DFT results

V₂FeAg₂RbO₈ (#147) by r²SCAN+U → period of the spin spiral 8 Å, angle from collinear of the spiral's nearest spins that turn 60 °, twist of the spin spiral 455 ° per nm